Computed values

- ordered In₀.₅Ga₀.₂₅Al₀.₂₅As [Cm, no. 8], in the In₂GaAlSb₄ lattice: PET-OMAD-S (machine-learned potential) lowest zone-center optical phonon frequency (negative if imaginary) 57.21 cm-1
- C3 Mo2 Nb3 Ta1 [P3m1, no. 156]: GGA-PBEsol formation enthalpy -0.46 eV/atom
- BaGa4O7 [P63/m], at 300 K: r²SCAN third-order force as a percentage of the second-order force for classical thermal displacements 16, four-phonon share of heat-carrying phonon scattering in per cent 6, percentage contribution of tunneling to thermal conductivity 7
- Fe1 La6 Pd2 [P2₁/c, no. 14]: r²SCAN plasma energy 1.78 eV, vF,rms 1.96 ×10⁵ m/s, resistivity–mean free path product (ρλ) 32.4 ×10⁻¹⁶ Ω m², lowest plasma frequency ωp 1.70 eV, ħω_p (max) 1.91 eV, product of bulk resistivity and mean free path (ρ0λ) along the optimal axis 29.0 ×10⁻¹⁶ Ω m²
- Ca1 F1 O1 [C2/m, no. 12], +1.2% equibiaxial strain in (001): GGA-PBEsol (remark: doubtful) hole effective mass (harmonic mean over directions) 7.641 m_0
- Co3 Sn1 Zn2 [P-3m1, no. 164]: r²SCAN crystal density 9.405 g/cc, mean nearest-neighbour distance 2.473 Å, unit-cell parameter a 4.132 Å, lattice parameter c 5.091 Å, average Sn-site bond length (8 nearest neighbors) 2.538 Å
- As1 Cu1 O1 Y1 [P4/nmm, no. 129]: r²SCAN ⟨V_Bader⟩(Y) 13.6 Å3, ⟨V_Bader⟩(Cu) 13.3 Å3, ⟨V_Bader⟩(As) 25.3 Å3, ⟨V_Bader⟩(O) 12.8 Å3
- ordered KIn₀.₅Ga₀.₅Br₂ [P2/m, no. 10]: r2SCAN+rVV10 volume 34.1 Å³ per atom
- Pd2 Tl3 [P-3m1, no. 164]: HSE03 lowest zone-center optical phonon frequency (negative if imaginary) 58.63 cm-1
- TiAlO3 [R3m]: GGA-PBEsol (remark: without LO-TO splitting) top zone-centre optical mode 813 cm-1
- MgCd2ZnSO3 [Pm], -0.8% uniaxial strain along [010]: GGA-PBEsol strain energy Es 0.254 meV atom⁻¹, tension-positive uniaxial stress -0.650 GPa
- Ir2Cu4Al [C2/m]: GGA-PBEsol crystal density 12.48 g/cc, mean nearest-neighbour distance 2.497 Å, unit-cell parameter a 10.83 Å, unit-cell parameter b 2.728 Å, lattice parameter c 6.412 Å, lattice parameter β (conventional cell) 110.9 °